When hexagonal Al3Ni2Tb in P6/mmm is calculated with PBE, the cell volume is 287.3 Å³ and the number of formula units Z is 3.

When Pt2CuAl in P4/mmm is calculated with PET-OMAD-S (machine-learned potential), the cell volume is 54.39 Å³ and the number of atoms in the cell is 4.

When orthorhombic Fe4LaCaBa2O10 in Pmmm is calculated with r2SCAN+U, the cell volume (18 atoms) is 237.6 Å³.

When cubic ZnAuZr6 in Pm-3 is calculated with PBEsol, the cell volume is 159.8 Å³ and the number of formula units Z is 1.

We ran BEEF-vdW on ZrTi3Mo6Cr2 in R3m and found that its cell volume (hexagonal axes) is 594.8 Å³ and its number of atoms in the cell is 36.

We ran MACE-MPA-0 (machine-learned potential) on rhombohedral Sn3TiS8 in R-3m and found that its cell volume (hexagonal axes, 36 atoms) is 825.1 Å³ and its volume per atom is 22.92 Å³.

We ran PET-MAD-S 1.6 (machine-learned potential) on tetragonal AlZn7 in I4/mmm and found that its cell volume (Z = 2) is 232.7 Å³.

We ran r2SCAN on tetragonal Mg2PbGeBi4 in I-4 and found that its cell volume is 589.0 Å³ and its number of atoms in the cell is 16.

When cubic Cr4AlLiS8 in F-43m is calculated with PBE, the cell volume (Z = 4) is 1012 Å³.

We ran r2SCAN+U on SrLaFeO4 in P4/nmm and found that its cell volume (Z = 2) is 191.8 Å³ and its volume per atom is 13.70 Å³.

We ran r2SCAN on rhombohedral Au6BaGe in R-3m and found that its cell volume (hexagonal axes, 24 atoms) is 546.2 Å³.

We ran r2SCAN on SrMg2PAs in P4mm and found that its cell volume is 135.4 Å³ and its number of formula units Z is 1.

We ran MS2 on tetragonal AgY5Se8 in I-4 and found that its cell volume (Z = 2) is 648.6 Å³.

When BaMg2PNO8 in P3 is calculated with HSE06, the cell volume (Z = 1) is 186.5 Å³.

When monoclinic YSeS in P2_1/c is calculated with r2SCAN, the cell volume (12 atoms) is 259.7 Å³.

When rhombohedral CdPb4S4Se in R3m is calculated with r2SCAN, the cell volume (hexagonal axes, 30 atoms) is 775.1 Å³.